- NpFr2I6 in #225: r2SCAN+rVV10 volume of the conventional unit cell 1666 Å³, number of atoms in the cell 36
- NiTaSi2 in #63: HSE06 volume of the conventional unit cell (16 atoms) 216.7 Å³, volume per atom 13.54 Å³
- Ba3ZnCd2 in P-3m1: LDA volume of the conventional unit cell (6 atoms) 196.6 Å³, volume per atom 32.77 Å³
- IrNiMoSi2 in #11: r²SCAN volume of the conventional unit cell 1054 Å³, number of atoms in the cell 80
- Zn2Mn6CSe in #123: MACE-MPA-0 (machine-learned potential) volume of the conventional unit cell (10 atoms) 143.4 Å³, volume per atom 14.34 Å³
- corundum-type Cr2O3: PET-OMATPES (a learned potential that was trained on r2SCAN), at its own relaxed structure and not DFT's volume of the conventional unit cell (hexagonal axes, Z = 6) 293.4 Å³, volume per atom 9.780 Å³
- Mg3Se2Te in P-3m1: PBEsol volume of the conventional unit cell (6 atoms) 132.1 Å³, volume per atom 22.02 Å³
- Yb in #229: PET-OMat-S (machine-learned potential) volume of the conventional unit cell 59.98 Å³, number of atoms in the cell 2, volume per atom 29.99 Å³
- Ce3Ni3Sb4 in I-43d: r2SCAN+rVV10 volume of the conventional unit cell 844.0 Å³, number of formula units Z 4, volume per atom 21.10 Å³
- PbBaAsI in #25: TPSS volume of the conventional unit cell (Z = 1) 206.1 Å³
- PtZn2Ga in P63/mmc: r²SCAN volume of the conventional unit cell (8 atoms) 125.0 Å³
- NaSbF6 in #225: PBE volume of the conventional unit cell (32 atoms) 618.2 Å³
- Ni2PtSc2Si2 in #55: PBE volume of the conventional unit cell 207.2 Å³, number of atoms in the cell 14, volume per atom 14.80 Å³
- BaCa2F6 in C2/m: LDA volume of the conventional unit cell 261.9 Å³, number of atoms in the cell 18
- CIn4Cl6O in #160: HSE06+D3(BJ) volume of the conventional unit cell (hexagonal axes, Z = 3) 1068 Å³
- Ga7P2As3Sb2 in R3m: GFN1-xTB (tight binding) volume of the conventional unit cell (hexagonal axes) 1046 Å³, number of atoms in the cell 42, volume per atom 24.90 Å³
- Cu5Ni in #164: EAM (force field) volume of the conventional unit cell 70.01 Å³, number of formula units Z 1, volume per atom 11.67 Å³
- La4Ru2In in P1: r²SCAN volume of the conventional unit cell (14 atoms) 409.5 Å³
- V2O5 in #65: PBEsol volume of the conventional unit cell 158.0 Å³, number of formula units Z 2
- ZrSrBaO4 in #12: r²SCAN volume of the conventional unit cell 901.0 Å³, number of formula units Z 8
- HfAg2Rb2O4 in #21: r²SCAN volume of the conventional unit cell 380.3 Å³, number of formula units Z 2
- ZrVCN in #166: MACE-MPA-0 (machine-learned potential) volume of the conventional unit cell (hexagonal axes) 259.9 Å³, number of atoms in the cell 24
- Cu2LaMg in #225: TM volume of the conventional unit cell (Z = 4) 313.8 Å³
- Cu2SrSb2 in #129: PBEsol volume of the conventional unit cell 217.4 Å³, number of formula units Z 2, volume per atom 21.74 Å³
- Mo4V3 in #139: PET-MAD-S 1.6 (machine-learned potential) volume of the conventional unit cell (14 atoms) 205.0 Å³, volume per atom 14.65 Å³
- Cs in Fm-3m: revTPSS volume of the conventional unit cell (4 atoms) 480.5 Å³, volume per atom 120.1 Å³
- Ho7Co6Sn23 in P-3m1: r²SCAN volume of the conventional unit cell 790.9 Å³, number of formula units Z 1
- Cu2Mg3 in #148: r²SCAN volume of the conventional unit cell (hexagonal axes, Z = 9) 783.9 Å³, volume per atom 17.42 Å³
- AlFeBi2O6 in #146: PBEsol (remark: not the ground state) volume of the conventional unit cell (hexagonal axes) 351.8 Å³, number of atoms in the cell 30
- Pb3ZrTi2O9 in P4/mmm: PBEsol volume of the conventional unit cell (Z = 1) 192.1 Å³
- Al2Cu2Pt in #160: PBEsol volume of the conventional unit cell (hexagonal axes, 15 atoms) 204.8 Å³
- Al4Pt2MoTi in #47: vdW-DF2 volume of the conventional unit cell (8 atoms) 130.3 Å³